Formula  Space group  Theory  Result
Li5Si  P6/mmm  HSE06  unit cell volume 92.58 Å³; number of atoms in the cell 6; volume per atom 15.43 Å³
ScAlO3  Pm-3m  PBEsol  volume of the conventional unit cell 46.99 Å³; number of formula units Z 1; volume per atom 9.397 Å³
Hf4AgZnGa6  C2/m  PET-OMAD-S (machine-learned potential)  unit cell volume 396.5 Å³; number of atoms in the cell 24
CaSb4O4(SO4)2(OH)2·2H2O  C2/c  r2SCAN+rVV10  cell volume V 1369 Å³; number of atoms in the cell 116
LaPdTe  P4/nmm  PBE  conventional cell volume 166.7 Å³; number of atoms in the cell 6
MgCdCl2Br2  Cm  PET-OMat-S+D3(BJ) (machine-learned potential)  unit-cell volume 310.3 Å³; number of atoms in the cell 12
HfS  I41md  PET-OMat-S (machine-learned potential)  unit cell volume (8 atoms) 137.3 Å³
Nb3Se4  P63/m  PET-MAD-S 1.6 (machine-learned potential)  volume of the unit cell (Z = 2) 309.5 Å³
CuCo3O4  R-3m  r2SCAN+U  unit cell volume (hexagonal axes) 263.8 Å³; number of formula units Z 3; volume per atom 10.99 Å³
KBiGeS4  P21/c  r2SCAN+rVV10  conventional cell volume 723.5 Å³; number of formula units Z 4
TbCrB4  Pbam  PBE  volume of the unit cell 235.9 Å³; number of atoms in the cell 24
hexagonal La2O3  -  PBE  unit cell volume 83.39 Å³; number of formula units Z 1